Computed values

Calculations on Cd2HgS3 (Cmc21) with r2SCAN+rVV10 with HSE06 band edges yield a depth of the n-type pinning level below E_C of -0.46 eV. With r2SCAN with HSE06 band edges, we obtain for lithium hexahydridoplatinate(IV) (Fm-3m) a depth of the n-type pinning level below E_C of -0.27 eV. With r2SCAN+rVV10 with HSE06 band edges, we obtain for potassium hexabromoselenate (P4/mnc) a depth of the n-type pinning level below E_C of 0.59 eV. Calculations on Pd3Ta2Se8 (Pbam) with r2SCAN with HSE06 band edges yield a depth of the n-type pinning level below E_C of -0.87 eV. With r2SCAN+rVV10 with HSE06 band edges, we obtain for CdCON2H4Cl2 (P-1) (remark: only lower bounds) a depth of the n-type pinning level below E_C of 1.35 eV. Calculations on La3AgSiSe7 (P63) with r2SCAN with HSE06 band edges yield a depth of the n-type pinning level below E_C of 0.70 eV. With r2SCAN with HSE06 band edges, we obtain for potassium orthostannate (P-1) (remark: only lower bounds) a depth of the n-type pinning level below E_C of -0.64 eV.